Compound & Space group & Case & Method & Remark & Result \\
\hline
BaScIn₂ & P4/mmm & - & DFT (r2SCAN) & - & bulk resistivity times mean free path along the axis where the product is largest 27.7 ×10⁻¹⁶ Ω m² \\
K₈TiP₄ & Fd-3m & - & r2SCAN+rVV10 & - & calculated minimum direct band gap 0.81 eV \\
Rb2LiAlF6 & P-3m1 & -3% biaxial strain in the (11-20) plane & DFT (r2SCAN) & - & calculated band-gap energy 8.4 eV \\
V3MoO6 & R32 & - & DFT (r2SCAN) & - & heat of formation -2.4 eV per atom \\
Ba₂GaGe & Amm2 & - & DFT (r2SCAN) & - & heat of formation -0.6 eV per atom \\
ZrTeS₂ & P2₁/m & 300 K & r2SCAN+rVV10 & - & cutoff frequency for 50% of the phonon heat transport 49 1/cm; cutoff frequency for 90% of the phonon heat transport 126 1/cm \\
MoNi₅ & P-62m & at 5 GPa & SevenNet-l3i5 (machine-learned potential) & - & volume per atom 11 A^3/atom \\
Sc4SeS5 & Pmmm & - & G0W0 with spin-orbit coupling & - & calculated band-gap energy 2.4 eV \\
BaCu₂Sn₂ & I4/mmm & - & DFT (r2SCAN) & - & zz component of the Ba electric-field-gradient tensor in its principal axis system 0.53 ×10²¹ V/m²; Ba quadrupolar asymmetry parameter ηQ 0.00; Ba quadrupolar coupling magnitude 3.02 MHz; highest Ba NQR frequency 1.51 MHz; zz component of the Cu electric-field-gradient tensor in its principal axis system -0.71 ×10²¹ V/m²; Cu quadrupolar asymmetry parameter ηQ 0.00 \\
Sr₂Hf₃S₈ & C2/m & Se replacing S (Se_S) (site 2 of 3), 1 out of 16 & hybrid DFT (HSE06) & - & substitution energy E_sub 0.4 eV \\
dissakisite-(La) (CaLaMgAl₂Si₃O₁₂(OH)) & - & 600 K & DFT (r2SCAN) & - & lattice thermal conductivity κL 2.3 W/mK; isotopically pure lattice thermal conductivity 2.3 W/mK; κph with boundary scattering for 100 nm grains 2.1 W/mK; lattice heat diffusivity 0.68 mm²/s; constant-volume heat capacity 3.37 MJ/(m³ K); heat-capacity-weighted phonon–phonon linewidth in per cent of frequency 4.1 \\
TiVGaC & P-3m1 & - & DFT (r2SCAN) & - & bare conduction-electron plasma energy Ep 2.67 eV; smallest principal Drude plasma energy ħω_p 2.49 eV; lowest plasmon energy ħω_pl 17.44 eV; fraction of incident sunlight absorbed by an opaque specimen 47 %; T_vis of a 10 nm film 21 %; bandwidth of hyperbolic dispersion 0.00 eV \\
MgTi2O4 & P1 & - & r2SCAN+U & - & volume per atom 11 A^3/atom \\
C₁₈H₂₀N₂O₁₄S₂ & P-1 & - & r2SCAN+rVV10 & - & volume per atom 9 A^3/atom \\
Ag₃Zn₂Ga₃ & P-1 & - & DFT (r2SCAN) & - & plasma frequency 7.68 eV; root-mean-square Fermi velocity 11.6 ×10⁵ m/s; figure of merit ρ0λ 10.1 ×10⁻¹⁶ Ω m²; min. plasma freq. 6.91 eV; plasma frequency along the direction where it is highest 8.39 eV; ρλ product along the best axis 8.51 ×10⁻¹⁶ Ω m² \\
La₈CuAl₂ & C2/m & - & DFT (r2SCAN) & - & shortest La–Cu distance 3.06 angstrom; shortest La–Al distance 3.23 angstrom \\
spinel zinc rhodium oxide & - & F replacing O (F_O) & r2SCAN with HSE06 band edges & - & no-phonon line energy for hole trapping by the defect in charge state 0 2.03 eV; Franck-Condon shift dFC for capture of a hole by a center of charge 0 0.44 eV; average phonon energy for hole capture in charge state 0 48 meV; Huang–Rhys factor S (lower bound, hole capture, q = 0) 9.2; classical activation energy for non-radiative capture of a hole by the defect with charge 0 1.44 eV; luminescence band maximum for radiative capture of a hole by the defect with charge 0 1.59 eV \\
sodium gallate & Pna2₁ & - & DFT (r2SCAN) & - & calculated minimum direct band gap 3.56 eV \\
Sr₂Al₂O₅ & Ima2 & p-type conduction & HSE06 + SOC & - & thermopower at 300 K for a doping level of 1e+18 cm⁻³ 596 uV/K; thermopower at 300 K for a doping level of 1e+19 cm⁻³ 398 uV/K; thermopower at 300 K for a doping level of 1e+20 cm⁻³ 200 uV/K; thermopower at 300 K for a doping level of 1e+21 cm⁻³ 43 uV/K \\
La₃GeS₂ & P-3m1 & - & PET-OMAD-S (machine-learned potential) & - & Voigt–Reuss–Hill shear modulus 21.15 GPa; modulus of elasticity (Hill average) 57.69 GPa; C11 103.0 GPa; C12 49.49 GPa; C13 65.38 GPa; C33 74.01 GPa \\
C₄P₂F₁₂ & P-1 & - & hybrid DFT (HSE06) & - & calculated minimum direct band gap 5.28 eV \\
Rb6Si2O7 & P21/c & - & DFT (r2SCAN) & - & elastic stiffness C44 24.7 GPa; elastic stiffness C55 18.9 GPa; elastic stiffness C66 20.8 GPa; elastic stiffness C15 1.5 GPa; elastic stiffness C25 2.4 GPa; elastic stiffness C35 -2.2 GPa \\
Sc₅O₇ & C2/m & - & DFT (r2SCAN) & - & bulk elastic modulus 193 GPa \\
Hf2PdAl8 & P4/mmm & - & DFT (r2SCAN) & - & absorption cross section per unit volume of a small sphere in water from 400 to 700 nm 13 μm²/μm³; absorption cross section per unit volume of a small sphere in water from 700 to 1350 nm 5.1 μm²/μm³ \\
MgZn4Ga4 & I4/mmm & - & DFT (r2SCAN) & - & Zn quadrupolar coupling magnitude 2.57 MHz; highest Zn NQR frequency 0.759 MHz; zz component of the Ga electric-field-gradient tensor in its principal axis system -2.12 ×10²¹ V/m²; Ga quadrupolar asymmetry parameter ηQ 0.76; Ga quadrupolar coupling magnitude 8.77 MHz; highest Ga NQR frequency 4.79 MHz \\
Ag₃P₁₁ & Cm & - & DFT (r2SCAN) & - & average Bader charge of Ag 0.23 e; average Bader charge of P -0.06 e \\
Y₃Ga₈ & C2/m & - & DFT (r2SCAN) & - & color coordinate L* 79; a* (CIELAB colour) -1; CIE 1976 b* coordinate 0.00; C* 1 \\
GaAl₃N₄ & Pmn2₁ & Mg replacing Ga (Mg_Ga), in the growth limit that most favours this defect & r2SCAN with HSE06 band edges & further charges may be stable & formation energy with the Fermi level at midgap 0.47 eV \\
MgCoFe4O8 & R3m & - & r2SCAN+U & - & average on-site force constant of Mg 190 N/m; average on-site force constant of Co 198 N/m; average on-site force constant of Fe 258 N/m; average on-site force constant of O 201 N/m \\
(010) Sm(NH₂SO₃)₃·H₂O surface & P-1 & top layer H, then N, from the bulk band edges & r2SCAN+rVV10 & 4f levels left out & CBM depth below vacuum 1.5 eV \\
3R-ZrCl2 & R3m & holes & HSE06 + SOC & - & thermopower at 900 K for a doping level of 1e+18 cm⁻³ 683 uV/K; thermopower at 900 K for a doping level of 1e+19 cm⁻³ 492 uV/K; thermopower at 900 K for a doping level of 1e+20 cm⁻³ 295 uV/K; thermopower at 900 K for a doping level of 1e+21 cm⁻³ 111 uV/K \\
CsSnS₃ & P-1 & - & r2SCAN+rVV10 & - & bulk elastic modulus 19 GPa \\